Simulation summary

With r2SCAN+rVV10, we obtain for amorphous SiO₀.₉₅₉N₀.₆₉₄ (remark: a learned potential made the glass; the cells have voids) a κ_min (Cahill-Pohl, 300 K) of 1.3 W/m-K, a Cahill–Pohl κ_min in the high-temperature limit of 1.7 W/m-K, a longitudinal sound velocity v_l of 7.70 km/s and a transverse speed of sound of 4.43 km/s. Calculations on wulfenite (PbMoO4) (I41/a) with HSE06+D3 (remark: D3 may have made this false) yield a calculated E_gap of 3.77 eV. Calculations on Al₂NiSi₂ (Immm) with r²SCAN yield a V_zz(Ni) of -0.85 ×10²¹ V/m², a (V_xx − V_yy)/V_zz at the Ni site of 0.30, a modulus of the nickel nuclear quadrupole coupling e²Qq/h of 3.31 MHz, a highest-frequency Ni NQR line of 1.68 MHz, a V_zz(Al) of 2.20 ×10²¹ V/m² and a (V_xx − V_yy)/V_zz at the Al site of 0.23. With r²SCAN, we obtain for In₃Au₂Mg₈ (Cmmm) a G-modulus of 21.8 GPa, a modulus of elasticity in tension of 56.8 GPa, a Poisson's coefficient ν of 0.31, a calculated density of 5.18 g/cc, a bulk modulus −V(∂P/∂V) of 48.5 GPa and a universal elastic anisotropy (A_U) of 0.61. With r²SCAN, we obtain for Ca4H5Si3B5O20 (P1) a n(O 2p) per atom summed over filled states of 5.1 and a normalized first moment of the occupied O 2p projected density of states about the VBM of -3.06 eV. With r2SCAN+rVV10, we obtain for a SnCdCu₂Te₃Se(010) slab (Cm) (terminated by CdSnTeSe over Cu, from the bulk band edges) a surface IP of 5.04 eV. Calculations on Fe₂MgY₂ (P4/mbm) with r²SCAN yield a V_zz(Y) of 4.45 ×10²¹ V/m², a (V_xx − V_yy)/V_zz at the Y site of 0.28, a V_zz(Mg) of 1.55 ×10²¹ V/m², a (V_xx − V_yy)/V_zz at the Mg site of 0.00, a modulus of the magnesium nuclear quadrupole coupling e²Qq/h of 7.45 MHz and a highest-frequency Mg NQR line of 2.24 MHz. With r²SCAN, we obtain for Al₅Rh₆Si (Immm) an imaginary part of the interband dielectric function at 0.5 eV of 24, an imaginary part of the interband dielectric function at 0.75 eV of 20, an imaginary part of the interband dielectric function at 1 eV of 19, an imaginary part of the interband dielectric function at 1.25 eV of 17, an imaginary part of the interband dielectric function at 1.5 eV of 15 and an imaginary part of the interband dielectric function at 2 eV of 12. Calculations on inverse Heusler Mn2RuSn (F-43m) with LDA yield an electronic DOS in a window of about ±0.2 eV centered on the Fermi energy of 1.537 states/eV per atom, a Fermi velocity averaged over the Fermi surface of 1.449 10⁵ m/s, a near-E_F spin polarization of -28.51 % and a maximum local spin moment of 3.151 μB. With r²SCAN, we obtain for V₆Sr₅O₁₈ (Cmmm) (no spin) a calculated density of 5.21 g/cc, a cohesive energy E_c of 5.98 eV atom⁻¹ and a density of states at the Fermi energy of 0.265 per eV per atom. Calculations on CaNi₂O₅ (Pmmn) with r2SCAN+U yield a m_e* (DOS) of 1.7 m₀, an effective conduction band density of states (300 K) of 5.6e+19 cm^-3, a spacing of the two lowest conduction bands in the spin channel of the CBM of 0.07 eV, an effective mass of holes of 1.8 m₀, an effective hole mass for density of states calculations of 4.2 m₀ and a N_v at 300 K of 2.1e+20 cm^-3. With HSE06+SOC, we obtain for the GaAs/Al₀.₀₆₂₅Ga₀.₉₃₇₅As₀.₇₅P₀.₂₅ heterojunction on GaAs(110) a conduction band step from GaAs to Al₀.₀₆₂₅Ga₀.₉₃₇₅As₀.₇₅P₀.₂₅ of 0.110 eV, a valence band step from Al₀.₀₆₂₅Ga₀.₉₃₇₅As₀.₇₅P₀.₂₅ to GaAs of 0.118 eV, a calculated band gap of GaAs of 1.304 eV and a calculated band gap of Al₀.₀₆₂₅Ga₀.₉₃₇₅As₀.₇₅P₀.₂₅ of 1.532 eV. Calculations on GaInSe₂ (C2/c) with PBEsol (remark: without LO-TO splitting) yield a highest optical phonon frequency at Γ of 270 cm-1. With r2SCAN-L, we obtain for TaVC₂ (R3̄m) a calculated E_gap of 0.00 eV. Calculations on Cs4Ce3AgS8 (R-3m) with r2SCAN+rVV10 yield a Ce magnetic moment of 0.40 μB. Calculations on CaSr₄Si₂Sb (I4/mcm) with r²SCAN yield a V/N of 32.3 Å³/atom.